When Mgᵢ in tetragonal magnesium difluoride (growth conditions most conducive to defect formation) is calculated with r2SCAN with HSE06 band edges (remark: further charges may be stable), the midgap formation energy is -1.28 eV.
When Liᵢ in Cs₄Mg₃H₁₀ (Cmce, no. 64) (equilibrated with the crystal's decomposition phases) is calculated with r2SCAN with HSE06 band edges (remark: further charges may be stable), the midgap formation energy is 0.23 eV.
When V_S in KLaSiS₄ (P2₁/m, no. 11) (4f position, fractional coordinates 0.5, 0.0, 0.23, optimal growth conditions for forming this defect) is calculated with r2SCAN+rVV10 with HSE06 band edges (remark: further charges may be stable; The perfect crystal gains by a distortion that a defect or a carrier set off in another calculation, so it is probably unstable at 0 K, and these numbers are for the undistorted form), the midgap formation energy is 1.35 eV.
We ran r2SCAN with HSE06 band edges on Na_Sb in NaBa₄Sb₃O₁₂ (Im-3m, no. 229) (growth conditions most conducive to defect formation) and found that its midgap formation energy is 4.00 eV.
We ran r2SCAN with HSE06 band edges on Cl_O in barium tetragermanate-type BaSi₄O₉ (P321, no. 150) (Wyckoff site 6g, x = 0.11, y = 0.79, z = 0.33, growth conditions minimizing the defect's E_form) (remark: further charges may be stable) and found that its midgap formation energy is 2.47 eV.
When Zn_Zr in wurtsalt ZnZrN₂ (equilibrated with the crystal's decomposition phases) is calculated with r2SCAN with HSE06 band edges (remark: further charges may be stable), the midgap formation energy is 1.36 eV.
When Al_Ge in Cu₂CdGeSe₂S₂ (Fmm2, no. 42) (growth conditions most conducive to defect formation) is calculated with r2SCAN with HSE06 band edges, the midgap formation energy is 0.57 eV.
We ran r2SCAN with HSE06 band edges on V_Cu in KBi₂CuS₄ (Cmc2₁, no. 36) (growth conditions most conducive to defect formation) (remark: further charges may be stable) and found that its midgap formation energy is 0.34 eV.
When Mg_In in InAlTe₃ (Cc, no. 9) (growth conditions most conducive to defect formation) is calculated with r2SCAN+rVV10 with HSE06 band edges, the midgap formation energy is 0.24 eV.
We ran r2SCAN with HSE06 band edges on O on P's site in CaIr2P2 (P3221) (in the growth that favours it most) and found that its midgap formation energy is 3.06 eV.
We ran r2SCAN+rVV10 with HSE06 band edges on Mg_Ga in CdGa₄Sb₄Se (R3m, no. 160) (3a site at x = 0, y = 0, z = 0.4, growth conditions giving the lowest defect formation energy) and found that its midgap formation energy is 0.77 eV.
We ran r2SCAN+rVV10 with HSE06 band edges on interstitial As in K2LiInAs2 (Cmce) (in the growth that favours it most) and found that its midgap formation energy is 1.96 eV.